{"compound": "tetragonal CuSnAs2", "space_group": "I-42d, no. 122", "method": "DFT (r2SCAN)", "PDOS(EF) of copper 3d orbitals per eV per atom of Cu": 0.45, "PDOS(EF) of tin 5s orbitals per eV per atom of Sn": 0.025, "PDOS(EF) of tin 5p orbitals per eV per atom of Sn": 0.18, "PDOS(EF) of arsenic 4s orbitals per eV per atom of As": 0.025, "PDOS(EF) of arsenic 4p orbitals per eV per atom of As": 0.75}
{"compound": "cubic Sr3Pd4In4", "space_group": "I-43m, no. 217", "method": "DFT (r2SCAN)", "PDOS(EF) of strontium 4d orbitals per eV per atom of Sr": 0.22, "PDOS(EF) of palladium 4d orbitals per eV per atom of Pd": 0.13, "PDOS(EF) of indium 5s orbitals per eV per atom of In": 0.046, "PDOS(EF) of indium 5p orbitals per eV per atom of In": 0.31}